Simulation summary

Ba₃SmInS₆ (barium samarium indium sulfide) (R3̄c, rhombohedral)
functional: GGA-PBEsol
highest spin magnetic moment among all atomic sites: 5.238 Bohr magnetons

CuNiSbS4 (Imma)
functional: r²SCAN
net magnetic moment μ: 0.00 Bohr magnetons per atom

Ag₃LiS₂ (silver lithium sulfide) (R3̄m, rhombohedral)
functional: SCAN+rVV10
mean atomic volume: 23.0 Å^3/atom

K-Au-Sn-Pb compound K₄Au₄SnPb (C2, monoclinic)
functional: r²SCAN
unit-cell parameter a: 11.20 Å
unit cell dimension b: 6.722 Å
c-axis lattice parameter: 8.168 Å
crystallographic density D_x: 6.984 g cm⁻³
nearest-neighbor distance averaged over all atoms: 3.004 Å
lattice parameter β (conventional cell): 100.8 deg

SrMgCu₂Si₂ (strontium magnesium copper silicide) (C2/m, monoclinic)
functional: GGA-PBEsol
density of states within about 0.4 eV of the Fermi energy: 0.398 states/eV per atom

Cs₂PuO₅ (cesium plutonium oxide) (P4/mmm, tetragonal)
functional: r2SCAN+rVV10
net magnetic moment μ: 0.00 Bohr magnetons per atom

Sr-Ca-Sn compound SrCaSn (P4/nmm, tetragonal)
functional: r²SCAN
Sn 5s orbital occupancy per atom: 1.7
barycentre of the filled part of the Sn 5s band referenced to the valence band edge E_v: -6.42 eV
Sn 5p orbital occupancy per atom: 4.5
barycentre of the filled part of the Sn 5p band referenced to the valence band edge E_v: -0.93 eV

Li2ZrTeO6 (R3), at 600 K
functional: r²SCAN
κ_ph: 3.7 W/m·K
phonon thermal conductivity of the isotopically pure crystal: 3.7 W/m·K
κ_lat (grain size 100 nm): 3.1 W/m·K
lattice thermal diffusivity α_L: 1.0 mm²/s
volumetric specific heat at constant volume: 3.55 MJ/(m³ K)
heat-capacity-weighted anharmonic phonon linewidth as a percentage of frequency: 5.2

Ba-Pt-Au compound Ba₂PtAu (Amm2, orthorhombic)
functional: HSE
frequency of the lowest Γ-point optical mode (negative values denote imaginary frequencies): 48.92 cm⁻¹

CdRh₂O₄ (cadmium rhodium oxide) (Fd3̄m, cubic)
functional: Boltzmann equation in r2SCAN
Wigner coherence term as a fraction of the total lattice thermal conductivity at 300 K (r2SCAN, Boltzmann transport): 2.00 %
κ_L,max/κ_L,min at 300 K (r2SCAN, BTE): 1.00
lowest directional κ_L at 300 K (r2SCAN, phonon BTE): 25.14 W/m·K
mean relative phonon linewidth at 300 K (BTE, r2SCAN): 0.50 %
r²SCAN-calculated mean κ_ph at 300 K: 25.1 W/m·K

Zr₃SiO₈ (I4̄2m, tetragonal)
functional: r²SCAN
effective mass of holes in the a–b plane: 3.0 mₑ
hole eff. mass (c direction): 2.5 mₑ

Fe₃Ga₃Si₂ (iron gallium silicide) (P1̄, triclinic)
functional: PBEsol+DMFT at 600 K with a fixed double counting
share of the density of states projected onto magnetic ions at the poorer gap edge in dynamical mean-field theory (0 if there is no gap or a wide band sets it): 0.00 %
average long-lived magnetic moment of the Fe atoms from DMFT: 0.38 Bohr magnetons